{"formula": "AlIn2N3", "sg": "P-3m1", "case": "ε_[0001] = +1.2%, uniaxial", "xc": "revPBE", "effective mass of electrons [mₑ]": 0.17}
{"formula": "SnGeSi8C10", "sg": "Pm", "xc": "mBJ", "effective mass of electrons [mₑ]": 0.37}